Simulation summary

With r2SCAN+rVV10, we obtain for Li2CdGeTe4 (space group I-42m) a volume of 30.5 Å³/atom. Calculations on cubic antiperovskite K3IO with PBE+D3(BJ) yield a calculated band gap of 1.11 eV. Calculations on InGaO3 II (+1.6% uniaxial strain along [0001]) with DFT (PBEsol) (remark: without LO-TO splitting) yield a top optical phonon of 628 cm-1. With r2SCAN, quasi-harmonic to first order, we obtain for xenotime-type ScPO4 a mean linear thermal expansion at 300 K by r2SCAN of 5.7 10⁻⁶/K, a mean linear thermal expansion from 300 to 1000 K by r2SCAN of 7.1 10⁻⁶/K, a mean Grüneisen parameter at 300 K by r2SCAN of 1.07 and a thermal pressure coefficient at 300 K by r2SCAN of 2.72 MPa/K. In the lab, ScPO4 (I41/amd) shows a linear thermal expansion coefficient of 5.5 10⁻⁶/K (zircon, 293 to 1473 K, average over axes, high-temperature XRD).